Calculated properties

According to r²SCAN, Y3ZrH8 in No. 221 has a cell volume V of 131.8 Å³ and a number of atoms in the cell of 12.
At the r²SCAN level, ScHf2IrGe2 in No. 63 shows a cell volume V (24 atoms) of 445.2 Å³.
At the r2SCAN+rVV10 level, Sc2Zr3S9 in No. 166 shows a cell volume V (hexagonal axes) of 1877 Å³ and a number of atoms in the cell of 84.
At the GGA-PBEsol level, Mg3ZnO4 in P-43m shows a cell volume V of 95.07 Å³, a number of formula units Z of 1 and a volume per atom of 11.88 Å³.
At the PET-OMat-S (machine-learned potential) level, Ga6N2P3As in Cm shows a cell volume V of 428.4 Å³ and a number of atoms in the cell of 24.
At the r²SCAN level, MgSe in No. 186 shows a cell volume V of 209.5 Å³, a number of formula units Z of 4 and a volume per atom of 26.19 Å³.
At the GGA-PBEsol level, Mg2Cd3InCu2 in No. 21 shows a cell volume V of 287.2 Å³, a number of atoms in the cell of 16 and a volume per atom of 17.95 Å³.
At the r2SCAN+rVV10 level, LiBa4Bi3O11 in No. 38 shows a cell volume V (38 atoms) of 635.7 Å³.
At the r²SCAN level, LiAg3TiSe4 in P-43m shows a cell volume V of 230.5 Å³ and a number of atoms in the cell of 9.
At the r2SCAN+rVV10 level, LiMgZn12AlGeF32 in No. 1 shows a cell volume V of 537.1 Å³, a number of atoms in the cell of 48 and a volume per atom of 11.19 Å³.
According to PET-MAD-S 1.6 (machine-learned potential), Ta3ZrN4 in P-6m2 has a cell volume V (Z = 1) of 88.85 Å³.
At the r²SCAN level, Zr2CO in No. 166 shows a cell volume V (hexagonal axes, 12 atoms) of 151.7 Å³.
At the GGA-PBE level, NiCuAl2 in P4/mmm shows a cell volume V of 50.90 Å³ and a number of atoms in the cell of 4.
At the r²SCAN level, Pb4SnSe2Te3 in No. 44 shows a cell volume V of 646.0 Å³ and a number of formula units Z of 2.
At the MACE-MPA-0 (machine-learned potential) level, CaNaAuGeS4 in No. 5 shows a cell volume V (Z = 2) of 390.2 Å³ and a volume per atom of 24.39 Å³.
According to r2SCAN+rVV10, AgAsSe2 in R-3m has a cell volume V (hexagonal axes, Z = 3) of 253.2 Å³ and a volume per atom of 21.10 Å³.